First-principles data

We ran HSE06+D3 on triclinic C$_{34}$H$_{44}$ (space group No. 2) (at a pressure of 4.5 GPa) and found that its density ρ is 1.435 g/cm³, its average nearest-neighbor distance is 1.124 Å, its minimum first-shell distance around H is 1.073 Å, its longest H bond length in the first coordination shell is 1.095 Å and its volumetric change is -18.46 %. We ran r2SCAN meta-GGA on orthorhombic PtAu$_2$Zn$_2$ (space group No. 65) and found that its E$_f$ is -0.34 eV/atom. When an orthorhombic LaPtSi$_2$(001) slab (space group No. 63) is calculated with r2SCAN meta-GGA, the γ$_{surf}$ is 1.23 J/m^2. When Ni replacing Pd in monoclinic SrPdIn$_4$ (space group No. 11) (site fraction 1/4) is calculated with DFT (PBEsol), the substitution energy is 0.84 eV.